According to HSE06 with spin–orbit coupling, electrons in Li2C6H4O8S2·2H2O (P-1) (remark: The electrons are so heavy that they may hop rather than move in bands, which the calculation assumes) has a thermoelectric power at 300 K and a carrier density of 1e+18 cm⁻³ of -696 μV K⁻¹, a thermoelectric power at 300 K and a carrier density of 1e+19 cm⁻³ of -498 μV K⁻¹, a thermoelectric power at 300 K and a carrier density of 1e+20 cm⁻³ of -300 μV K⁻¹ and a thermoelectric power at 300 K and a carrier density of 1e+21 cm⁻³ of -105 μV K⁻¹.
According to HSE06 with spin–orbit coupling, electrons in Ba2SrBN3 (P4/mmm) has a thermoelectric power at 300 K and a carrier density of 1e+18 cm⁻³ of -410 μV K⁻¹, a thermoelectric power at 300 K and a carrier density of 1e+19 cm⁻³ of -219 μV K⁻¹, a thermoelectric power at 300 K and a carrier density of 1e+20 cm⁻³ of -72 μV K⁻¹ and a thermoelectric power at 300 K and a carrier density of 1e+21 cm⁻³ of -45 μV K⁻¹.
According to r2SCAN with spin–orbit coupling, electrons in ZnSO4 (Pnma) has a thermoelectric power at 300 K and a carrier density of 1e+18 cm⁻³ of -397 μV K⁻¹, a thermoelectric power at 300 K and a carrier density of 1e+19 cm⁻³ of -207 μV K⁻¹ and a thermoelectric power at 300 K and a carrier density of 1e+20 cm⁻³ of -65 μV K⁻¹.
At the HSE06 with spin–orbit coupling level, electrons in Ba2HfTiO6 (P4mm) shows a thermoelectric power at 300 K and a carrier density of 1e+18 cm⁻³ of -491 μV K⁻¹, a thermoelectric power at 300 K and a carrier density of 1e+19 cm⁻³ of -295 μV K⁻¹, a thermoelectric power at 300 K and a carrier density of 1e+20 cm⁻³ of -124 μV K⁻¹ and a thermoelectric power at 300 K and a carrier density of 1e+21 cm⁻³ of -40 μV K⁻¹.
According to HSE06 with spin–orbit coupling, holes in Ca4GeP4 (P42/nmc) has a thermoelectric power at 300 K and a carrier density of 1e+18 cm⁻³ of 551 μV K⁻¹, a thermoelectric power at 300 K and a carrier density of 1e+19 cm⁻³ of 356 μV K⁻¹, a thermoelectric power at 300 K and a carrier density of 1e+20 cm⁻³ of 176 μV K⁻¹ and a thermoelectric power at 300 K and a carrier density of 1e+21 cm⁻³ of 57 μV K⁻¹.
At the HSE06 with spin–orbit coupling level, electrons in C16H6O8Pb2 (C2/m) shows a thermoelectric power at 300 K and a carrier density of 1e+18 cm⁻³ of -547 μV K⁻¹, a thermoelectric power at 300 K and a carrier density of 1e+19 cm⁻³ of -349 μV K⁻¹, a thermoelectric power at 300 K and a carrier density of 1e+20 cm⁻³ of -154 μV K⁻¹ and a thermoelectric power at 300 K and a carrier density of 1e+21 cm⁻³ of -43 μV K⁻¹.
According to r2SCAN with spin–orbit coupling, holes in K3BP2 (C2/c) has a thermoelectric power at 300 K and a carrier density of 1e+18 cm⁻³ of 583 μV K⁻¹, a thermoelectric power at 300 K and a carrier density of 1e+19 cm⁻³ of 388 μV K⁻¹, a thermoelectric power at 300 K and a carrier density of 1e+20 cm⁻³ of 213 μV K⁻¹ and a thermoelectric power at 300 K and a carrier density of 1e+21 cm⁻³ of 89 μV K⁻¹.
At the HSE06 with spin–orbit coupling level, holes in Ca2Si5N8 (Cc) shows a thermoelectric power at 300 K and a carrier density of 1e+18 cm⁻³ of 693 μV K⁻¹, a thermoelectric power at 300 K and a carrier density of 1e+19 cm⁻³ of 495 μV K⁻¹, a thermoelectric power at 300 K and a carrier density of 1e+20 cm⁻³ of 297 μV K⁻¹ and a thermoelectric power at 300 K and a carrier density of 1e+21 cm⁻³ of 108 μV K⁻¹.
According to r2SCAN with spin–orbit coupling, electrons in C18H26K2N2O4S4 (P-1) has a thermoelectric power at 300 K and a carrier density of 1e+18 cm⁻³ of -687 μV K⁻¹, a thermoelectric power at 300 K and a carrier density of 1e+19 cm⁻³ of -489 μV K⁻¹, a thermoelectric power at 300 K and a carrier density of 1e+20 cm⁻³ of -290 μV K⁻¹ and a thermoelectric power at 300 K and a carrier density of 1e+21 cm⁻³ of -85 μV K⁻¹.
At the r2SCAN with spin–orbit coupling level, electrons in GeAs2Se4 (R-3m) (remark: The undoped crystal's own electrons and holes change the coefficient by 10 μV/K or more up to 10¹⁸ per cm³ at 600 K and up to 10¹⁹ at 900 K, and the second set's often at heavier doping and lower temperature too. Those values hang on the gap, and on giving electrons and holes the same relaxation time. r2SCAN usually makes a gap too narrow. HSE06 gives these bands a gap of 0.75 eV) shows a thermoelectric power at 300 K and a carrier density of 1e+18 cm⁻³ of -441 μV K⁻¹, a thermoelectric power at 300 K and a carrier density of 1e+19 cm⁻³ of -256 μV K⁻¹, a thermoelectric power at 300 K and a carrier density of 1e+20 cm⁻³ of -108 μV K⁻¹ and a thermoelectric power at 300 K and a carrier density of 1e+21 cm⁻³ of -58 μV K⁻¹.
At the r2SCAN with spin–orbit coupling level, electrons in In2TeS4 (I4/m) shows a thermoelectric power at 300 K and a carrier density of 1e+18 cm⁻³ of -465 μV K⁻¹, a thermoelectric power at 300 K and a carrier density of 1e+19 cm⁻³ of -271 μV K⁻¹, a thermoelectric power at 300 K and a carrier density of 1e+20 cm⁻³ of -106 μV K⁻¹ and a thermoelectric power at 300 K and a carrier density of 1e+21 cm⁻³ of -23 μV K⁻¹.
At the r2SCAN with spin–orbit coupling level, electrons in GeSeS (P21/c) shows a thermoelectric power at 300 K and a carrier density of 1e+18 cm⁻³ of -503 μV K⁻¹, a thermoelectric power at 300 K and a carrier density of 1e+19 cm⁻³ of -307 μV K⁻¹, a thermoelectric power at 300 K and a carrier density of 1e+20 cm⁻³ of -131 μV K⁻¹ and a thermoelectric power at 300 K and a carrier density of 1e+21 cm⁻³ of -39 μV K⁻¹.